Crystal	Symmetry	Method	Energy above hull (E_hull) [meV per atom]	Cohesive energy of the solid [eV atom⁻¹]	Density of states at the Fermi energy [per eV per atom]	Sommerfeld constant without mass enhancement [mJ/(mol K²)]	Mass per unit volume [g/cm3]	Formation energy with SOC [eV atom⁻¹]
Y6SbS5	C2/m, #12	DFT-r2SCAN	37	5.59	0.40	11.4	5.00	-2.083